Computed values

| Formula | Space group | Theory | Result |
|---|---|---|---|
| In3BN2As2 | Cm | hybrid DFT (HSE06) | unit cell volume 287.5 Å³; number of formula units Z 2 |
| TiNbSi4 | P21/m | DFT (PBEsol) | unit cell volume 172.1 Å³; number of formula units Z 2 |
| W2Ru7Pt | P3m1 | hybrid DFT (HSE06) | unit cell volume (10 atoms) 139.3 Å³ |
| Mn2Ga2Ge | P-3m1 | r2SCAN+rVV10 | unit cell volume 75.20 Å³; number of formula units Z 1 |